Computed values

rVV10 predicts that a 2D sheet of NpSe3 (space group P2_1/m, monoclinic) (2L) has a cleavage energy of 0.37 J/m2.
r2SCAN predicts that AlCoVTi (space group F-43m, cubic) has an energy above hull of 31 meV/atom, a cohesive energy of 4.83 eV/atom and a density of 5.66 g/cm³.